First-principles data

Al3 Sr2 Zn1 (Pmm2, No. 25) by r²SCAN → Vzz at the Zn nucleus 9.94 ×10²¹ V/m², η of the EFG at Zn 0.03, Zn quadrupolar coupling constant CQ (absolute value) 29.3 MHz, Zn NQR frequency ν_NQR (highest line) 8.79 MHz
B1 Ge2 Os2 Y2 (C2/m, No. 12) by r²SCAN → Vzz at the Y nucleus -1.87 ×10²¹ V/m², η of the EFG at Y 0.79, Vzz at the Ge nucleus 10.1 ×10²¹ V/m², η of the EFG at Ge 0.92, Ge quadrupolar coupling constant CQ (absolute value) 48.0 MHz, Ge NQR frequency ν_NQR (highest line) 7.42 MHz